[r2SCAN] CaZn9O10 (space group Cm): conventional cell volume = 490.0 Å³, number of formula units Z = 2